Calculated properties

According to DFT-r2SCAN, LiTaOS (#166) has a net magnetic moment per formula unit of 0.00 μB.
According to DFT-PBEsol, CaCu5-type LaNi5 has a net magnetic moment per formula unit of 1.29 μB.